| Crystal | Symmetry | Method | Effective electron mass in the b direction [m0] | Electron effective mass at 11° from c* [m0] | Electron effective mass m_e* at 11° from a [m0] |
|---|---|---|---|---|---|
| Au2 F8 Pt1 | P2_1/c | r²SCAN | 2.1 | 2.8 | 9.4 |